DFT results

Ba2SrPbS4 [P2/m, no. 10]
functional: PBEsol
VRH shear modulus G: 27.97 GPa
VRH-averaged elastic modulus E: 70.97 GPa
ν (Hill average): 0.269
polycrystalline longitudinal elastic wave velocity vl: 4.200 km s⁻¹
transverse acoustic velocity vT in polycrystalline form: 2.362 km s⁻¹

Sc3IrZn2 [Cmmm, no. 65]
functional: r2SCAN
electronic density of states at the Fermi level N(EF): 0.59 per eV per atom

V3GeC [Cmcm]
functional: r²SCAN+rVV10
average volume per atom: 11.8 Å³ per atom

C2H3K2O5P [P21/c, no. 14]
functional: r²SCAN+rVV10
mh* along b: 30 m_0

Ce2Te7O17Cl2 [P2/c, no. 13]
functional: r2SCAN
avg. Bader vol. (Ce): 15.3 Å3
avg. Bader vol. (Te): 19.2 Å3
avg. Bader vol. (Cl): 33.3 Å3
avg. Bader vol. (O): 15.2 Å3

KLaS2 [R-3m, no. 166], holes
functional: HSE06 + SOC
max. power factor/τ (T = 300 K): 16 ×10¹⁰ W/(m K² s)
max. power factor/τ (T = 600 K): 36 ×10¹⁰ W/(m K² s)
max. power factor/τ (T = 900 K): 49 ×10¹⁰ W/(m K² s)

NaAg2AlCl6 [R3, no. 146]
functional: r2SCAN
lowest optical phonon frequency at Γ (imaginary shown as negative): 34.08 cm⁻¹

Sc6As5S [C2/m, no. 12]
functional: r2SCAN
unscreened plasma energy of the conduction electrons: 3.39 eV
lowest plasmon energy ħω_pl: 0.82 eV
width of the transparency window above the plasmon: 0.00 eV
solar absorptivity of the opaque material: 60 %
luminous transmittance T_lum for a 10 nm thin film: 34 %
width of the energy range where the principal components of Re ε differ in sign: 0.00 eV